How well do first-principles methods describe apatite Ca5(PO4)3F?

Formation energy: calculated: DFT (PBEsol) -3.08 eV/atom; hybrid DFT (HSE06) -3.121 eV/atom; optB88-vdW -3.235 eV/atom; RPBE -2.823 eV/atom; MS2 -3.091 eV/atom; r2SCAN+rVV10 -3.31 eV/atom; DFT (PBE) -2.987 eV/atom; BLYP -3.062 eV/atom; PBE0 -3.135 eV/atom; revPBE -2.834 eV/atom; DFT (r2SCAN) -3.257 eV/atom; BEEF-vdW -3.049 eV/atom; r2SCAN+D3 -3.306 eV/atom; DFT (LDA) -3.358 eV/atom | measured: -13744 kJ/mol for Ca10(PO4)6F2, or -3.3916 eV/atom (formation enthalpy, fluoroapatite, single crystal, 298 K); -1640.7 kcal/mol, or -3.388 eV/atom (formation enthalpy, fluoroapatite, 298 K, oxide melt calorimetry)
Young's modulus: calculated: hybrid DFT (HSE06) 109 GPa; r2SCAN+rVV10 120 GPa; BLYP 91.4 GPa; r2SCAN+D3 118 GPa; MS2 114 GPa; DFT (PBE) 97.8 GPa; RPBE 90.2 GPa; PBE0 109 GPa; revPBE 92 GPa; DFT (r2SCAN) 116 GPa; r2SCANh 118 GPa; AM05 103 GPa; BEEF-vdW 102 GPa; SCAN 127 GPa | measured: 120 GPa (fluorapatite, mineral, ultrasonic)